Computed values

Formula, Space group, Functional, Remark, Total spin moment [μB per formula unit]
Co7Ir, #225, DFT (PBEsol), -, 11.49
CoNiAc2O6, #148, DFT (r2SCAN), -, 3.0
CdInYEr, #216, DFT (PBEsol), another spin order may be lower, 2.48
AuIrS2, P2/c, vdW-DF3-opt2, -, 0.00
LuTbS3, #63, DFT (r2SCAN), 4f moments left out, 0.00
GaTaO4, I41md, HSEsol, -, 0.00
AlScTeO6, #150, DFT (r2SCAN), -, 0.00
Sr3Ga3NbSi2O14 (SNGS), #150, DFT (r2SCAN), -, 0.00
MoCs2F6, #164, TPSS, -, 2.00
AlGaPd2Co2Ti2, #115, DFT (r2SCAN), another spin order may be lower, 3.75
Al3PtPd3Ge, #146, DFT (r2SCAN), -, 0.00
VCo2B4, Immm, DFT (r2SCAN), -, 0.00
HgNiPt4, #123, optB88-vdW, doubtful; another spin order may be lower, 1.38
ZnAg2GeS4, #121, r2SCAN+rVV10, -, 0.00
L21 SnCo2Ti, -, DFT-LDA, -, 1.54
Ru6Sc2C, #225, r2SCAN+rVV10, -, 0.00
NpAs, Fm-3m, PBEsol+SOC, -, 3.24
cubic double perovskite Pb2CoTeO6, -, DFT (PBEsol), not the ground state, 3.00
Cu2SrBa, #59, DFT (r2SCAN), -, 0.00
NbLi4RbO5, #2, DFT (r2SCAN), -, 0.00
Ni3Pr, #166, DFT (r2SCAN), 4f moments left out; the magnetic order is undecided, 0.53
NiCo5, #123, DFT (PBEsol), -, 8.70
CaMnO3 (calcium manganate), #63, DFT (r2SCAN), other calculations of this phase find no net moment, 3.0
NbTaLi6Te8, #115, DFT (r2SCAN), -, 0.00